First-principles data

| crystal | symmetry | method | result |
|---|---|---|---|
| rhombohedral MnBaO2 | R-3m | PET-OMat-S (machine-learned potential) | unit cell volume (hexagonal axes, 12 atoms) 192.9 Å³ |
| KLaHf2O6 | Fm-3m | r²SCAN | unit cell volume 549.8 Å³; number of atoms in the cell 40 |
| monoclinic Co5O8 | C2 | r2SCAN+U | unit cell volume (26 atoms) 257.4 Å³; volume per atom 9.900 Å³ |
| orthorhombic In2SeS | Pmn2_1 | LDA | unit cell volume 189.3 Å³; number of atoms in the cell 8 |
| La2Zn2Ge | C2/m | r²SCAN | unit cell volume 505.4 Å³; number of formula units Z 4 |
| monoclinic InCu2ScO4 | P2/m | MACE-MPA-0 (machine-learned potential) | unit cell volume 110.2 Å³; number of atoms in the cell 8; volume per atom 13.77 Å³ |
| Cu3Rh | Pm-3m | GGA-PBEsol | unit cell volume (4 atoms) 48.00 Å³; volume per atom 12.00 Å³ |
| β-V2Mn2O7 | - | PBE+U | unit cell volume (Z = 2) 295.2 Å³ |